Calculated properties

## FMn3O5 in C2/m
hybrid DFT (HSE06) results
calculated single-spin-channel band gap: 3.39 eV